DFT results

When Ba₂MgF₆ (space group I4/m) is calculated with r2SCAN0, the unit cell volume is 268.6 Å³ and the number of atoms in the cell is 18.
We ran r2SCAN meta-GGA on Ca₂Cu₄ZnGa₃ (space group P4̄m2) and found that its unit cell volume (Z = 1) is 174.3 Å³ and its volume per atom is 17.43 Å³.
When NaTl₂AlF₆ (space group Fm3̄m) is calculated with r2SCAN+rVV10, the unit cell volume is 560.8 Å³ and the number of formula units Z is 4.
When MgNi6Ga5 (space group Cmmm) is calculated with r2SCAN meta-GGA, the unit cell volume is 291.6 Å³ and the number of atoms in the cell is 24.
We ran HSE06 hybrid DFT on Y₄N₂S₂Se (space group C2/m) and found that its unit cell volume is 391.3 Å³ and its number of atoms in the cell is 18.
When Pd2Cu2Ag3 (space group Cmmm) is calculated with r2SCAN meta-GGA, the unit cell volume (14 atoms) is 209.9 Å³.
When Ho₂ThMgAs₄ (space group P4/mmm) is calculated with DFT (PBEsol), the unit cell volume (8 atoms) is 192.8 Å³ and the volume per atom is 24.10 Å³.
When SbPSO₇ (space group P1) is calculated with r2SCAN meta-GGA, the unit cell volume is 162.3 Å³, the number of atoms in the cell is 10 and the volume per atom is 16.23 Å³.
We ran PET-OMAD-S (machine-learned potential) on NaAg₂SbTe₄ (space group I4̄2m) and found that its unit cell volume (Z = 2) is 548.7 Å³ and its volume per atom is 34.29 Å³.
We ran DFT (PBEsol) on KMg₄Sb₃ (space group R3̄m) and found that its unit cell volume (hexagonal axes, Z = 3) is 717.8 Å³ and its volume per atom is 29.91 Å³.
We ran rVV10 on TiHf2TaSe8 (space group P2/m) and found that its unit cell volume (12 atoms) is 291.0 Å³.
When Zr₃Sc₅Fe₂Co₆ (space group C2) is calculated with r2SCAN meta-GGA, the unit cell volume is 502.3 Å³ and the number of atoms in the cell is 32.
We ran DFT (PBE) on HfSiO₄ (space group I4̄m2) and found that its unit cell volume (12 atoms) is 138.1 Å³.
We ran DFT (PBE) on Hf2Bi (space group I4/mmm) and found that its unit cell volume (Z = 4) is 289.8 Å³.
We ran r2SCAN+rVV10 on SrBiO2Cl (space group P21/m) and found that its unit cell volume is 430.0 Å³ and its number of formula units Z is 4.
When Al₃As₂Sb (space group P3m1) is calculated with DFT (PBE), the unit cell volume is 156.2 Å³, the number of formula units Z is 1 and the volume per atom is 26.04 Å³.
We ran DFT (PBE) on ScGaO₃ (space group R3c) and found that its unit cell volume (hexagonal axes) is 332.6 Å³ and its number of atoms in the cell is 30.
We ran DFT (PBE) on ZrTaAl₂ (space group P3m1) and found that its unit cell volume (Z = 3) is 222.9 Å³ and its volume per atom is 18.58 Å³.
We ran PET-OMat-S (machine-learned potential) on ZrVSi₄ (space group F222) and found that its unit cell volume is 354.3 Å³ and its number of formula units Z is 4.
When Ca6AuGa (space group C2/m) is calculated with DFT (PBE), the unit cell volume (Z = 2) is 532.2 Å³.
We ran r2SCAN meta-GGA on sulvanite Cu₃NbS₄ (space group P4̄3m) and found that its unit cell volume is 165.0 Å³, its number of atoms in the cell is 8 and its volume per atom is 20.63 Å³.
We ran HSE06+D3 on Zn₂P₂Se₆ (space group R3̄) and found that its unit cell volume (hexagonal axes) is 647.4 Å³, its number of atoms in the cell is 30 and its volume per atom is 21.58 Å³.
When Mg2CuZn3 (space group R-3m) is calculated with r2SCAN meta-GGA, the unit cell volume (hexagonal axes) is 276.3 Å³ and the number of formula units Z is 3.
We ran DFT (PBEsol) on Hg5SeTe4 (space group R3m) and found that its unit cell volume (hexagonal axes) is 1004 Å³ and its number of formula units Z is 3.
We ran OFR2 on Mg₃AlGaSe₆ (space group R3m) and found that its unit cell volume (hexagonal axes) is 791.0 Å³ and its number of atoms in the cell is 33.
When In₂PAs (space group P4̄m2) is calculated with DFT (PBEsol), the unit cell volume is 213.9 Å³ and the number of formula units Z is 2.
When Sr₂AgAuCo₂Si₄ (space group C222) is calculated with HSEsol, the unit cell volume (Z = 2) is 363.9 Å³.
We ran DFT-LDA on ZnScInSSe3 (space group P1) and found that its unit cell volume (Z = 1) is 174.9 Å³ and its volume per atom is 24.99 Å³.
We ran DFT (PBEsol) on SrY₂Ag₂Au (space group I4mm) and found that its unit cell volume is 581.6 Å³ and its number of formula units Z is 4.
We ran DFT (PBE) on delta-TaN and found that its unit cell volume is 86.16 Å³ and its number of atoms in the cell is 8.
We ran r2SCAN meta-GGA on InB₄P₄Sb (space group Imm2) and found that its unit cell volume (Z = 2) is 303.5 Å³.
When L10 NiFe (space group P4/mmm) is calculated with r2SCAN meta-GGA, the unit cell volume (Z = 1) is 22.32 Å³.